With PBEsol, we obtain for Ga5N2As2Sb [Cm] a density of states within about 0.4 eV of the Fermi energy of 0.133 states/eV per atom.
With r2SCAN, we obtain for Zr3PdSi3 [C2/m] (+4.5% biaxial strain in the (001) plane) a density of states within about 0.4 eV of the Fermi energy of 0.444 states/eV per atom, an E(ε) − E(0) of 57.76 meV atom⁻¹ and an average in-plane stress (tensile positive) of 11.05 GPa.
With optB86b-vdW, we obtain for a $\mathrm{Ge_{Si}}$ center in Rh$_2$AgSi [No. 123] (on 1 of 8 sublattice sites) a density of states within about 0.4 eV of the Fermi energy of 0.494 states/eV per atom.
With vdW-DF3-opt2, we obtain for NiTeO [No. 129] a density of states within about 0.4 eV of the Fermi energy of 0.759 states/eV per atom.
With LDA, we obtain for Ta4N5 [I4/m] a density of states within about 0.4 eV of the Fermi energy of 0.196 states/eV per atom.
Calculations on a $\mathrm{Ti_{Hf}}$ center (next to 3 Al, 12 Mn and 1 Nb) in Hf$_2$NbMn$_8$Al [No. 156] (on 1 of 6 sublattice sites) with PBEsol yield a density of states within about 0.4 eV of the Fermi energy of 1.216 states/eV per atom, a spin polarization near the Fermi level of 2.39 %, a net spin magnetization integrated over the cell of 2.073 μB and a largest atomic spin magnetic moment of 0.475 μB.
With r2SCAN+D3(BJ), we obtain for a $\mathrm{Cu_{i}}^{0}$ center in LaY$_2$Cu$_2$Al$_7$ [No. 12] (supercell of 36 atoms) a density of states within about 0.4 eV of the Fermi energy of 0.351 states/eV per atom.
Calculations on a $\mathrm{S_{N}}$ center in V$_3$PdN [No. 166] (on 1 of 7 sublattice sites) with mBEEF yield a density of states within about 0.4 eV of the Fermi energy of 0.943 states/eV per atom.
With rev-vdW-DF2, we obtain for VMo$_2$PtS$_8$ [No. 10] (with the lattice vectors of VMo$_2$PtSe$_8$) a density of states within about 0.4 eV of the Fermi energy of 0.551 states/eV per atom, a spin polarization near the Fermi level of 32.33 % and a largest atomic spin magnetic moment of 1.126 μB.
With PBEsol, we obtain for Ni$_6$PtGe$_4$ [No. 156] (sheared by +4.5% between the [11-20] and [0001] axes) a density of states within about 0.4 eV of the Fermi energy of 0.579 states/eV per atom, an E(ε) − E(0) of 2.202 meV atom⁻¹ and a shear stress σ$_s$ of 1.343 GPa.
With HSE06, we obtain for CoSnPb [No. 125] (2/2 superlattice) a density of states within about 0.4 eV of the Fermi energy of 0.433 states/eV per atom.
Calculations on a neutral Cu-on-Ge antisite in Cu5Ge [Cmmm] (36-atom cell) with AM05 yield a density of states within about 0.4 eV of the Fermi energy of 0.316 states/eV per atom.
Calculations on a $\mathrm{Sn_{Ge}}^{0}$ center (site 5 of 5) in SnGe$_{11}$ [No. 21] (supercell of 24 atoms) with LDA yield a density of states within about 0.4 eV of the Fermi energy of 0.054 states/eV per atom.
With vdW-DF2, we obtain for a $\mathrm{O_{F}}$ center (site 4 of 6) in Ta$_2$AgF$_{12}$ [No. 2] (on 1 of 24 sublattice sites) a density of states within about 0.4 eV of the Fermi energy of 0.159 states/eV per atom.
Calculations on a $\mathrm{P_{S}}$ center in Ti$_3$AgS$_6$ [No. 163] (on 1 of 24 sublattice sites) with r2SCAN yield a density of states within about 0.4 eV of the Fermi energy of 0.391 states/eV per atom.
Calculations on La$_2$PtSi$_2$Ge [No. 25] with rVV10 yield a density of states within about 0.4 eV of the Fermi energy of 0.518 states/eV per atom.
Calculations on Cr$_2$Ga [No. 139] with rSCAN yield a density of states within about 0.4 eV of the Fermi energy of 0.737 states/eV per atom.
Calculations on Au2CuAlTe4 [Aem2] with MS-B86bl yield a density of states within about 0.4 eV of the Fermi energy of 0.520 states/eV per atom.
Calculations on a $\mathrm{V_{La}}^{0}$ center in La$_2$Pt$_3$AgSn$_4$ [No. 115] (supercell of 30 atoms) with r2SCAN yield a density of states within about 0.4 eV of the Fermi energy of 0.458 states/eV per atom.
Calculations on NiIn$_2$ [No. 70] with AM05 yield a density of states within about 0.4 eV of the Fermi energy of 0.456 states/eV per atom.
Calculations on HfTi$_4$Se$_5$Te$_5$ [No. 156] with r2SCAN+rVV10 yield a density of states within about 0.4 eV of the Fermi energy of 0.419 states/eV per atom.
With r2SCAN+SOC, we obtain for a $\mathrm{Ga_{Al}}$ center in Ti$_8$Al$_2$C$_3$N$_3$ [No. 164] (x_Ga = 25%) a density of states within about 0.4 eV of the Fermi energy of 0.312 states/eV per atom.
With LDA, we obtain for a $\mathrm{Cl_{S}}$ center in rock salt yttrium monosulfide (on 1 of 16 sublattice sites) a density of states within about 0.4 eV of the Fermi energy of 0.436 states/eV per atom.
Calculations on a $\mathrm{V_{Pt}}^{0}$ center (site 3 of 3) in RhPt$_5$In$_2$ [No. 55] (supercell of 32 atoms) with PBEsol yield a density of states within about 0.4 eV of the Fermi energy of 0.787 states/eV per atom.